{"formula": "zircon-type YAsO4", "sg": "I41/amd", "measured": "density = 4.866 g/cm³ (chernovite, single crystal, calculated from X-ray cell)", "xc": "r2SCAN meta-GGA", "mass density [g/cm^3]": 4.81, "E_hull (compound itself excluded from the hull) [meV per atom]": -191, "cohesive energy [eV atom⁻¹]": 5.68}
{"formula": "Be5ZnZr3", "sg": "Cm", "xc": "r2SCAN meta-GGA", "mass density [g/cm^3]": 4.98, "E_hull (compound itself excluded from the hull) [meV per atom]": 46, "cohesive energy [eV atom⁻¹]": 4.37, "Fermi-level density of states [per eV per atom]": 0.56}
{"formula": "Mg3Cd3Bi4", "sg": "P-4m2", "xc": "r2SCAN meta-GGA", "mass density [g/cm^3]": 6.44, "E_hull (compound itself excluded from the hull) [meV per atom]": 26, "cohesive energy [eV atom⁻¹]": 1.88, "Fermi-level density of states [per eV per atom]": 0.01}
{"formula": "YPd5Au2", "sg": "P4/mmm", "xc": "r2SCAN meta-GGA", "mass density [g/cm^3]": 12.59, "cohesive energy [eV atom⁻¹]": 4.41, "Fermi-level density of states [per eV per atom]": 0.47}
{"formula": "C2InLa6Mg", "sg": "Pmc21", "xc": "r2SCAN+rVV10", "mass density [g/cm^3]": 5.71, "cohesive energy [eV atom⁻¹]": 4.82, "Fermi-level density of states [per eV per atom]": 0.73}
{"formula": "BaCeO3", "sg": "Cmcm", "measured": "BaCeO3 (tetragonal): density = 6.363 g/cm³", "xc": "r2SCAN meta-GGA", "mass density [g/cm^3]": 6.32, "E_hull (compound itself excluded from the hull) [meV per atom]": 87, "cohesive energy [eV atom⁻¹]": 6.25}
{"formula": "AsLiNiO4", "sg": "Cmcm", "xc": "r2SCAN+U", "mass density [g/cm^3]": 4.69}
{"formula": "Cu2Ni(CN)3", "sg": "Cmc21", "xc": "r2SCAN meta-GGA", "mass density [g/cm^3]": 4.21, "E_hull (compound itself excluded from the hull) [meV per atom]": 438, "cohesive energy [eV atom⁻¹]": 5.09}
{"formula": "ClF4NO", "sg": "Cm", "xc": "r2SCAN+D4", "mass density [g/cm^3]": 2.27, "E_hull (compound itself excluded from the hull) [meV per atom]": 33}
{"formula": "AlB4Mo", "sg": "P6/mmm", "xc": "r2SCAN meta-GGA", "mass density [g/cm^3]": 5.36, "E_hull (compound itself excluded from the hull) [meV per atom]": 85, "cohesive energy [eV atom⁻¹]": 5.84, "Fermi-level density of states [per eV per atom]": 0.38}
{"formula": "Mn3O6Rb", "sg": "C2/c", "xc": "r2SCAN+rVV10", "mass density [g/cm^3]": 4.03, "E_hull (compound itself excluded from the hull) [meV per atom]": 16, "cohesive energy [eV atom⁻¹]": 4.94}
{"formula": "PReRu", "sg": "Pnma", "xc": "r2SCAN meta-GGA", "mass density [g/cm^3]": 13.33, "E_hull (compound itself excluded from the hull) [meV per atom]": 75, "cohesive energy [eV atom⁻¹]": 6.09, "Fermi-level density of states [per eV per atom]": 0.18}